DFT results

r2SCAN+rVV10 with HSE06 band edges run on α-CdP₂(100)/cubic GaP(110) heterojunction finished: valence offset (film less substrate) = -0.133 eV, conduction offset (film less substrate) = -0.228 eV
r2SCAN+rVV10 with dielectric-dependent hybrid r2SCAN band edges run on hexagonal ZnO(10-10)/4H SiC(11-20) heterojunction (remark: this method missed its lab check) finished: valence offset (film less substrate) = -2.27 eV, conduction offset (film less substrate) = -2.40 eV
r2SCAN+rVV10 with HSE06 band edges run on cubic CoCr₂O₄(110)/orthorhombic CaZrO₃(001) heterojunction finished: valence offset (film less substrate) = 1.75 eV, conduction offset (film less substrate) = -0.0303 eV
r2SCAN+rVV10 with HSE06 band edges run on zircon-type GdVO₄(110)/α-CdP₂(010) heterojunction (remark: 4f levels left out) finished: valence offset (film less substrate) = -3.61 eV, conduction offset (film less substrate) = -1.27 eV